First-principles data

We ran DFT-r2SCAN on Rb₂CaSe₂O₆ (R3̄m) and found that its mean Bader effective charge QB of Rb is 0.88 e, its mean Bader effective charge QB of Ca is 1.63 e, its mean Bader effective charge QB of Se is 1.96 e and its mean Bader effective charge QB of O is -1.22 e.
When MoFe₂Ba₃O₉ (P3̄m1) is calculated with r2SCAN+U, the mean Bader effective charge QB of Ba is 1.59 e, the mean Bader effective charge QB of Fe is 1.88 e, the mean Bader effective charge QB of Mo is 2.85 e and the mean Bader effective charge QB of O is -1.27 e.
When Ag₂TeO₅ (Cc) is calculated with DFT-r2SCAN, the mean Bader effective charge QB of Ag is 1.02 e, the mean Bader effective charge QB of Te is 3.40 e and the mean Bader effective charge QB of O is -1.09 e.
When Ru₃Zr₂Hf (P4/mmm) is calculated with DFT-r2SCAN, the mean Bader effective charge QB of Hf is 1.57 e, the mean Bader effective charge QB of Zr is 1.56 e and the mean Bader effective charge QB of Ru is -1.56 e.